Simulation summary

Formula, Symmetry, System, Theory, Remark, Result, measured
K2ZrB2O6, "R-3m, #166", -, r2SCAN, -, calculated energy gap 4.14 eV, -
thallium indium sulfide (TlInS2), "Fd-3m, #227", -, r2SCAN+rVV10, without LO-TO splitting, highest Γ-point phonon frequency 278 1/cm, -
Li5CuO8, "Amm2, #38", -, PBE, -, V/N 9.3 A^3/atom, -
BiTeBr, "P3m1, #156", -, HSE06+D3, -, V/N 32.9 A^3/atom, -
intermetallic PdBi2, "Pa-3, #205", -, r2SCAN, -, formation enthalpy -0.19 eV atom⁻¹, -
Gd2Y3P4, P-3m1, -, r2SCAN+rVV10, the magnetic order is undecided, maximum on-site magnetic moment 7.29 Bohr magnetons; μ_0M_s 0.00 T; Fermi-level spin polarization magnitude 0.0 %; E(lowest non-FM order) − E(FM) -1 meV per magnetic atom, -
MgZrS2, P4/mmm, "wavelength: 633, thickness: 10", PBEsol, -, reflectivity difference ΔR between polarisations at λ = 633 nm 4 points; spectrally averaged (400–700 nm) volume-normalised absorption of a small nanosphere in water 40.6 μm² per μm³; spectrally averaged (700–1350 nm) volume-normalised absorption of a small nanosphere in water 9.3 μm² per μm³; ⟨ε_2^inter⟩ (λ = 800–2500 nm) 4.5, -
barium carbide (BaC2), "R-3m, #166", -, PET-OMAD-S (machine-learned potential), -, formation enthalpy 0.20 eV atom⁻¹, "BaC2 (I4/mmm): formation enthalpy = -74.9 kJ/mol, or -0.259 eV/atom (298.15 K)"
intermetallic TiPd3, "I4/mmm, #139", -, r2SCAN, -, electrical resistivity at 300 K 11.3 μΩ cm, -
potassium thallium aluminum sulfide (K2TlAlS4), "I-4, #82", -, r2SCAN, -, m*_e along the lightest axis 0.67 mₑ; heaviest principal electron mass 0.75 mₑ; electron density-of-states effective mass 0.63 mₑ; energy separation to the next conduction band at the CBM 2.48 eV; minimum interband spacing to the next-higher band over near-edge electron states 2.37 eV; energy of the lowest opposite-spin conduction state above the conduction band minimum 0.00 eV, -
lutetium zirconium beryllium boride (LuZr2Be3B3), "P-6m2, #187", -, r2SCAN, -, V/N 12.2 A^3/atom, -
Hf2CrCN2, "P3m1, #156", -, PBEsol, -, B_0 252 GPa, -
PbOHI, "P3m1, #156", -, r2SCAN+rVV10, -, magnetic moment per atom 0.00 μB/atom, -
intermetallic Li3CoNi3Al7, "R3m, #160", -, PBEsol, -, magnetic moment per atom 0.00 μB/atom, -
intermetallic BaAg2Tl, "C2/m, #12", -, PBEsol, -, V/N 28.0 A^3/atom, -
cesium zinc indium antimonide (CsZnIn2Sb3), "P42/mmc, #131", -, HSE06, -, calculated smallest direct gap 0.48 eV, -
intermetallic SrPd3Zn2, "P6/mmm, #191", at: L, "r2SCAN, harmonic", -, "lowest zone-center optical phonon frequency from r2SCAN (imaginary modes shown as negative) 51 1/cm; r2SCAN maximum zone-center phonon frequency without the nonanalytic correction 248 1/cm; r2SCAN frequency of the softest cell-doubling mode (imaginary shown as negative) 35 1/cm; largest imaginary phonon frequency (r2SCAN, given as negative, 0 if none) 0 1/cm; highest r2SCAN phonon frequency 268 1/cm; average phonon frequency (r2SCAN) 134 1/cm", -
AlZr2N MAX phase, -, -, PW91, -, D(E) averaged from about 0.2 eV below to about 0.2 eV above E_F 0.378 states/eV per atom, -
TlOH, R-3m, -, rev-vdW-DF2, -, V/N 18.0 A^3/atom, -
CsTlH, R-3m, -, HSE06, -, magnetic moment per atom 0.00 μB/atom, -
Na2Pd3O7, C2/m, -, r2SCAN, -, V/N 12.6 A^3/atom, -
rhombohedral MoS2, -, "freestanding sheet, 1 layer thick", LDA, -, cleaving energy 0.38 J m⁻², -
Na, "P63/mmc, #194", -, PBEsol, -, lowest q = 0 optical phonon frequency ν_opt (minus sign if imaginary) 42.80 1/cm, -
InGa2P2Sb, P3m1, "(11-20) surface, 8.1 Å film", revPBE, doubtful: it includes the strain energy of another functional's geometry, specific surface energy 0.22 J m⁻², -
intermetallic ScPt2Ga, "Fm-3m, #225", -, PBEsol, without LO-TO splitting, highest Γ-point phonon frequency 247 1/cm, -
potassium lithium sulfide (KLiS), "P4/nmm, #129", -, HSEsol, -, calculated energy gap 4.19 eV, -
vanadium cobalt nickel silicide (V2CoNiSi2), "P-4m2, #115", -, LDA, doubtful, D(E) averaged from about 0.4 eV below to about 0.4 eV above E_F 0.768 states/eV per atom, -
lithium zinc gallium oxide (LiZn2GaO4), "I-42m, #121", -, r2SCAN, -, formation enthalpy -1.91 eV atom⁻¹, -
thallium molybdenum chloride (TlMoCl6), "P-31m, #162", -, r2SCAN+U+rVV10, -, mass per unit volume 3.88 g/cc, -
RuCaO2Se, "P4/mmm, #123", pressure: 15 GPa, r2SCAN, doubtful, magnetic moment per atom 0.18 μB/atom, -
NbTeBr3, P2/c, -, r2SCAN+D4, -, magnetic moment per atom 0.00 μB/atom, -
hafnium tin sulfide (HfSn2S6), "P-31m, #162", -, "r2SCAN+rVV10, averaged at 300 K", -, average hole effective mass 0.89 mₑ, -